DFT results

When H on O's site in amorphous MgAl2O4 is calculated with HSE06 (remark: this method failed its lab check; a learned potential made the glass; often metastable), the standard deviation over sites of the transition level above valence band (+1/0) is 0.31 eV. We ran HSE06 on interstitial F in amorphous La2O3 (remark: this method failed its lab check; a learned potential made the glass) and found that its standard deviation over sites of the transition level above valence band (0/-1) is 0.23 eV. We ran HSE06 on K in an interstitial position in Ti$_{33.33}$O$_{66.67}$ glass (remark: this method failed its lab check; a learned potential made the glass; the carrier often lies away from the defect) and found that its standard deviation over sites of the transition level above valence band (+1/0) is 0.06 eV. When Se incorporated on the O site in In$_{40}$O$_{60}$ glass is calculated with HSE06 (remark: this method failed its lab check; a learned potential made the glass), the standard deviation over sites of the transition level above valence band (+1/0) is 0.23 eV and the standard deviation over sites of the transition level above valence band (+2/0) is 0.15 eV. When interstitial C in amorphous Y2O3 is calculated with HSE06 (remark: this method failed its lab check; a learned potential made the glass), the standard deviation over sites of the transition level above valence band (+2/-2) is 0.16 eV.